Computed values

TaNbCN (Cm, monoclinic) by r²SCAN -> volume 11.1 Å³/atom
KY3F10 (Fm-3m, cubic) by r²SCAN -> bulk modulus 94 GPa
Al2Hf5N3 (R-3m), (01-18) surface by r²SCAN -> surface energy 1.93 J/m2
NiAs-type FeSb by r²SCAN -> shear modulus 50 GPa, Young's modulus 122 GPa
Sr2Ta2O7(010) [Cmcm] with a Ta2B(101) [I4/mcm] overlayer by r2SCAN+rVV10 -> shortest distance across 1.99 Å, interface dipole 0.498 eV
Cs2PbCl2At2 (I4/mmm, tetragonal) by SCAN -> formation energy -1.65 eV/atom
C4H12F4O2Se2Sn2 (P-1), at 1.5 GPa by r2SCAN+D3(BJ)-ATM -> volume 10.9 Å³/atom
FrCuScF6 (Imma, orthorhombic) by r²SCAN -> energy above hull 0.0 meV/atom, density 4.92 g/cm³, formation energy with spin-orbit coupling -3.200 eV/atom
Rb2PuBr2Cl4 (C2/m, monoclinic) by r2SCAN+U -> sizes of spin moments (with spin-orbit coupling, Pu) 3.69 μB, net spin moment (with spin-orbit coupling) 3.85 μB per formula unit
C10H6CuN6O8 (P-1) by r2SCAN+rVV10 -> gap slope with pressure -18.5 meV/GPa, calculated gap slope with log volume 0.32 eV, calculated least direct gap slope with log volume 0.40 eV, hydrostatic bulk modulus 17.2 GPa
Bi2OF4 (C2/c, monoclinic) by r²SCAN -> electron mass within layers 1.4 m_e, electron density of states mass 2.4 m_e, effective density of conduction states at 300 K 9.4e+19 per cm³, distance to the next conduction band 0.27 eV, hole mass 3.4 m_e, hole mass within layers 2.4 m_e
SrZnAsF (P4/nmm, tetragonal) by PBEsol -> volume 18.6 Å³/atom
YSc2In2N5 (R3m, rhombohedral), uniaxial strain ε = +2.25% along [0001] by PET-OMAD-S (machine-learned potential) -> energy relative to the unstrained cell 5.629 meV/atom, uniaxial stress, positive in tension 6.543 GPa
Ga3In4As4Sb3 (R3m), at 4 GPa by PET-OMat-S+D3(BJ) (machine-learned potential) -> volume 26.8 Å³/atom
Sr2BiO4 (Pbam) by r²SCAN -> states at the Fermi level per eV per atom of its element (Sr 4d) 0.068, states at the Fermi level per eV per atom of its element (Bi 6s) 0.51, states at the Fermi level per eV per atom of its element (Bi 6p) 0.006, states at the Fermi level per eV per atom of its element (O 2p) 0.33
Mg3IrPd2Ga3 (P-62m, hexagonal) by r²SCAN -> plasma frequency 4.53 eV, rms Fermi velocity 6.48 ×10⁵ m/s, resistivity times mean free path 16.7 ×10⁻¹⁶ Ω m², lowest plasma frequency 4.46 eV, highest plasma frequency 4.56 eV, resistivity times mean free path along best axis 15.3 ×10⁻¹⁶ Ω m²
CsTcF8 (P4/nmm, tetragonal) by r²SCAN -> quadrupole coupling size (Tc) 32.9 MHz, highest NQR line (Tc) 5.48 MHz
CsCu2Mn3Te6 (C2/m, monoclinic) by r2SCAN+rVV10 -> field gradient Vzz (Cs) 7.14 ×10²¹ V/m², field gradient's asymmetry (Cs) 0.57, quadrupole coupling size (Cs) 0.593 MHz, highest NQR line (Cs) 0.123 MHz, field gradient Vzz (Cu) 1.18 ×10²¹ V/m², field gradient's asymmetry (Cu) 0.57
α-NbO2 (I4_1/a, tetragonal) by r²SCAN -> elastic constant C33 392 GPa, elastic constant C44 91.6 GPa, elastic constant C66 55.8 GPa; vs lab value: C33 = 388 GPa (low-temperature phase (distorted rutile), at low temperature), C44 = 94 GPa (single crystal, 293 K), C66 = 57 GPa (single crystal, 293 K)
Na3Li2PuO6 (C2/m) by r²SCAN -> formation energy -2.23 eV/atom
8H-ZnS, S vacancy (VS), Wyckoff 2b, x = 1/3, y = 2/3, z = 0.47, at the chemical potential limit most favourable to the defect by r2SCAN with HSE06 band edges (remark: further charges may be stable) -> formation energy with Fermi level at valence band top (charge +2) -1.21 eV, formation energy with Fermi level at valence band top (charge +1) 0.84 eV, formation energy with Fermi level at valence band top (charge 0) 2.01 eV, formation energy with Fermi level at valence band top (charge -1) 4.95 eV, formation energy with Fermi level at valence band top (charge -2) 7.88 eV
FeZn2Al (I4/mmm, tetragonal) by r²SCAN (remark: metallic, and in good metals electrons carry most of the heat) -> bulk over shear modulus 1.89, longitudinal sound speed 5.49 km/s, transverse sound speed 3.06 km/s, mean sound speed 3.40 km/s, Debye temperature 430 K, minimum lattice thermal conductivity 1.2 W/(m K)
Ca3BiMn4O12 (Pm) by r2SCAN+U (remark: metallic, and in good metals electrons carry most of the heat) -> bulk over shear modulus 2.06, longitudinal sound speed 7.19 km/s, transverse sound speed 3.90 km/s, mean sound speed 4.35 km/s, Debye temperature 586 K, minimum lattice thermal conductivity 1.7 W/(m K)
RbSrScCl6 (P-31c) by r2SCAN+rVV10 -> field gradient Vzz (Rb) 0.198 ×10²¹ V/m², field gradient's asymmetry (Rb) 0.00, quadrupole coupling size (Rb) 0.638 MHz, highest NQR line (Rb) 0.319 MHz, field gradient Vzz (Sr) 3.22 ×10²¹ V/m², field gradient's asymmetry (Sr) 0.00
CaVSi4O10 (P4/ncc, tetragonal) by r2SCAN+U -> nearest neighbours (Si–O) 1.59 Å, nearest neighbours (V–O) 2.04 Å, nearest neighbours (Ca–O) 2.35 Å
Re2P5 (P-1) by HSE06 -> calculated band gap 1.16 eV
NbGaSb (P4/nmm, tetragonal) by r²SCAN -> permittivity at 633 nm (ε1) 9.4, permittivity at 633 nm (ε2) 12
Sc2Ni2Ga3 (C2/m, monoclinic) by r²SCAN -> states at the Fermi level per eV per atom of its element (Sc 3d) 1.08, states at the Fermi level per eV per atom of its element (Ni 3d) 0.57, states at the Fermi level per eV per atom of its element (Ga 4s) 0.036, states at the Fermi level per eV per atom of its element (Ga 4p) 0.42
Sr2CaLaSe4 (P2/m, monoclinic) by r2SCAN+rVV10 -> elastic constant (C44) 47.6 GPa, elastic constant (C55) 45.9 GPa, elastic constant (C66) 35.3 GPa, elastic constant (C15) -15.8 GPa, elastic constant (C25) 17.0 GPa, elastic constant (C35) 0.1 GPa
ReSTe (P-1, triclinic), 2D sheet, layer count 3 by LDA -> calculated band gap 0.88 eV
TiCoPdSn (F-43m, cubic) by r²SCAN -> interband ε2 (3 eV) 21, interband ε2 (5 eV) 11
In2TiH6 (C2/m, monoclinic) by r2SCAN+rVV10 -> mean distance from the H site to its first shell of neighbours 1.865 Å